First-principles data

With DFT (r2SCAN), we obtain for trigonal Mg3Ni4In2 [P-3m1, trigonal] an energy above hull (E_hull) of 52 meV atom⁻¹, a cohesive energy of the solid of 3.32 eV atom⁻¹, a N(EF) of 0.53 per eV per atom, a bare linear specific-heat coefficient γb of 11.25 mJ/(mol K²) and a ρ_calc of 6.66 g cm⁻³. With r2SCAN+rVV10, we obtain for trigonal PtTeSe [P3m1, trigonal] an energy above hull (E_hull) of 14 meV atom⁻¹, a cohesive energy of the solid of 4.20 eV atom⁻¹, a N(EF) of 0.30 per eV per atom, a bare linear specific-heat coefficient γb of 2.10 mJ/(mol K²), a ρ_calc of 9.82 g cm⁻³ and an E_form (SOC) of -0.402 eV atom⁻¹. Calculations on L12 Pt3Ni (+6.75% shear strain between [110] and [001]) with PBEsol+DMFT yield a Sommerfeld coefficient γ of 26.072 mJ/(mol K²). Calculations on monoclinic Ag2O(SO4) [C2/m, monoclinic] with DFT (r2SCAN) yield a constant-volume heat capacity (Cv, 50 K) of 45.6 J/(mol K), a constant-volume heat capacity (Cv, 100 K) of 79.2 J/(mol K), a constant-volume heat capacity (Cv, 200 K) of 119.2 J/(mol K), a constant-volume heat capacity (Cv, 298 K) of 144.0 J/(mol K), a constant-volume heat capacity (Cv, 600 K) of 178.4 J/(mol K) and a constant-volume heat capacity (Cv, 1000 K) of 191.2 J/(mol K). Calculations on TiCu4 [I4/m] with PBEsol+DMFT yield a Sommerfeld coefficient γ of 7.125 mJ/(mol K²). Calculations on a (110) slab of cubic Ta2MoFe [Fm-3m, cubic] (4.4 Å film) with PBEsol+DMFT yield a Sommerfeld coefficient γ of 12.008 mJ/(mol K²). Calculations on tetragonal SrZn2Al2 [P4/mmm, tetragonal] with DFT (r2SCAN) yield an energy above hull (E_hull) of 34 meV atom⁻¹, a cohesive energy of the solid of 2.68 eV atom⁻¹, a N(EF) of 0.28 per eV per atom, a bare linear specific-heat coefficient γb of 3.35 mJ/(mol K²) and a ρ_calc of 4.44 g cm⁻³. Calculations on monoclinic Dy2OS2 [P21/c, monoclinic] with DFT (r2SCAN) yield a vib. entropy (50 K) of 13.5 J/(mol K), a vib. entropy (100 K) of 44.5 J/(mol K), a vib. entropy (200 K) of 101.0 J/(mol K), a vib. entropy (298 K) of 142.5 J/(mol K), a vib. entropy (600 K) of 224.5 J/(mol K) and a vib. entropy (1000 K) of 286.5 J/(mol K). Calculations on Hf2AsN [R3m] with DFT (r2SCAN) yield an energy above hull (E_hull) of 114 meV atom⁻¹, a cohesive energy of the solid of 6.52 eV atom⁻¹, a N(EF) of 0.07 per eV per atom, a bare linear specific-heat coefficient γb of 0.64 mJ/(mol K²), a ρ_calc of 12.12 g cm⁻³ and an E_form (SOC) of -1.418 eV atom⁻¹. With r2SCAN+U, we obtain for orthorhombic Co3V2O8 [Cmc21, orthorhombic] a constant-volume heat capacity (Cv, 50 K) of 27 J/(mol K), a constant-volume heat capacity (Cv, 100 K) of 96 J/(mol K), a constant-volume heat capacity (Cv, 200 K) of 194 J/(mol K), a constant-volume heat capacity (Cv, 298 K) of 243 J/(mol K), a constant-volume heat capacity (Cv, 600 K) of 298 J/(mol K) and a constant-volume heat capacity (Cv, 1000 K) of 313 J/(mol K). With PBEsol+DMFT, we obtain for the (110) surface of HfFeRhAl [F-43m] (6.5 Å film) a Sommerfeld coefficient γ of 18.276 mJ/(mol K²). Calculations on orthorhombic Zn3As2O6 [Pbam, orthorhombic] with DFT (r2SCAN) yield a constant-volume heat capacity (Cv, 50 K) of 52 J/(mol K), a constant-volume heat capacity (Cv, 100 K) of 109 J/(mol K), a constant-volume heat capacity (Cv, 200 K) of 176 J/(mol K), a constant-volume heat capacity (Cv, 298 K) of 213 J/(mol K), a constant-volume heat capacity (Cv, 600 K) of 254 J/(mol K) and a constant-volume heat capacity (Cv, 1000 K) of 267 J/(mol K).